Computed values

rhombohedral Ga2MgSe2S2 in #166 (at 600 kelvin) was studied in r2SCAN+rVV10, where its median group speed of heat-carrying modes in the direction of poorest heat conduction equals 1.7 km/s and its median lifetime of phonons carrying heat along the worst-conducting direction equals 49 ps.
orthorhombic Al2CaSe4 in #66 (at 600 kelvin) was studied in r2SCAN+rVV10, where its median group speed of heat-carrying modes in the direction of poorest heat conduction equals 1.6 km/s and its median lifetime of phonons carrying heat along the worst-conducting direction equals 2.9 ps.
SrNi2V2O8 in R-3 (at 300 K) was studied in r2SCAN+U, where its median group velocity of heat-carrying phonons equals 2.2 km/s.
orthorhombic ZrHf2N4 in #63 (at 300 kelvin) was studied in r2SCAN, where its median group speed of heat-carrying modes in the direction of poorest heat conduction equals 1.9 km/s and its median lifetime of phonons carrying heat along the worst-conducting direction equals 11 ps.
Within r2SCAN+rVV10, Ba2LuInSe5 in Cmc21 (at 300 K) is found to have a median speed of heat-carrying phonons along the highest-κ direction of 1.3 km/s and a κ-weighted median phonon lifetime for transport along the most conductive direction of 11 ps.
trigonal Pd2MnO6 in #162 (at 300 kelvin) was studied in r2SCAN+rVV10, where its median speed of heat-carrying phonons along the highest-κ direction equals 3.7 km/s and its κ-weighted median phonon lifetime for transport along the most conductive direction equals 26 ps.
tetragonal GaOF in #92 (at 600 kelvin) was studied in r2SCAN, where its median group speed of heat-carrying modes in the direction of poorest heat conduction equals 1.8 km/s and its median lifetime of phonons carrying heat along the worst-conducting direction equals 4.3 ps.
Within r2SCAN+rVV10, monoclinic NiP2S6 in #5 (at 600 kelvin) is found to have a median group speed of heat-carrying modes in the direction of poorest heat conduction of 1.8 km/s and a median lifetime of phonons carrying heat along the worst-conducting direction of 19 ps.
Within r2SCAN+U, V2O3F in Amm2 (at 600 K) is found to have a median speed of heat-carrying phonons along the highest-κ direction of 3.4 km/s and a κ-weighted median phonon lifetime for transport along the most conductive direction of 1.9 ps.
monoclinic NbS2Br2 in #12 (at 300 kelvin) was studied in r2SCAN+rVV10, where its median group speed of heat-carrying modes in the direction of poorest heat conduction equals 1.3 km/s and its median lifetime of phonons carrying heat along the worst-conducting direction equals 35 ps.
Within r2SCAN+rVV10, monoclinic Sn2SeS3 in #8 (at 600 kelvin) is found to have a median group speed of heat-carrying modes in the direction of poorest heat conduction of 1.3 km/s and a median lifetime of phonons carrying heat along the worst-conducting direction of 36 ps.
NaScS2 in R-3m (at 600 K) was studied in r2SCAN, where its median group speed of heat-carrying modes in the direction of poorest heat conduction equals 2.0 km/s and its median lifetime of phonons carrying heat along the worst-conducting direction equals 2.6 ps.
Within r2SCAN, tetragonal NaRbO in #129 (at 300 kelvin) is found to have a median group speed of heat-carrying modes in the direction of poorest heat conduction of 1.4 km/s and a median lifetime of phonons carrying heat along the worst-conducting direction of 3.4 ps.
monoclinic SnMn2S6 in #12 (at 600 kelvin) was studied in r2SCAN+rVV10, where its median group speed of heat-carrying modes in the direction of poorest heat conduction equals 1.5 km/s and its median lifetime of phonons carrying heat along the worst-conducting direction equals 29 ps.
orthorhombic In2CaS4 in #66 (at 300 kelvin) was studied in r2SCAN, where its median group speed of heat-carrying modes in the direction of poorest heat conduction equals 1.2 km/s and its median lifetime of phonons carrying heat along the worst-conducting direction equals 5.1 ps.
Within r2SCAN+rVV10, fibrous red P in P-1 (at 300 K) is found to have a median group speed of heat-carrying modes in the direction of poorest heat conduction of 0.97 km/s and a median lifetime of phonons carrying heat along the worst-conducting direction of 22 ps.